DFT results

When ZnPb4S2Se3 in I-4m2, No. 119 is calculated with r²SCAN, the cell volume V (Z = 2) is 673.0 Å³. When V6CrOs5 in Immm, No. 71 is calculated with GGA-PBEsol, the cell volume V is 314.5 Å³ and the number of atoms in the cell is 24. When ScInTe3 in Cmc21 is calculated with HSE06+D3, the unit cell volume (Z = 4) is 597.0 Å³. We ran r2SCAN+rVV10 on Rb3CeBi2Se6 in C2/m, No. 12 and found that its unit cell volume (Z = 2) is 769.4 Å³. When Fe6Co5Ni in Pmmm, No. 47 is calculated with GGA-PBE, the unit cell volume is 138.3 Å³, the number of formula units Z is 1 and the volume per atom is 11.52 Å³. When PrTeCl in P4/nmm, No. 129 is calculated with r²SCAN, the unit cell volume is 166.3 Å³ and the number of atoms in the cell is 6. We ran MS-PBEl on CsKHfF6 in P312 and found that its unit-cell volume is 223.4 Å³ and its number of formula units Z is 1. When BeZnS2 in P3m1, No. 156 is calculated with MACE-MPA-0 (machine-learned potential), the volume of the conventional unit cell is 69.37 Å³ and the number of atoms in the cell is 4. When β-NaFeO2-type MgSiN2 is calculated with GGA-PBE, the unit cell volume is 173.3 Å³ and the number of formula units Z is 4. We ran r²SCAN on FeCuAl in P4/nmm, No. 129 and found that its cell volume V is 73.92 Å³ and its number of atoms in the cell is 6. We ran GGA-PBEsol on Ta2MoVC4 in R-3m, No. 166 and found that its conventional cell volume (hexagonal axes) is 246.0 Å³ and its number of formula units Z is 3. When NiCrO(PO4) in C2/c, No. 15 is calculated with r²SCAN, the unit cell volume (Z = 4) is 339.2 Å³.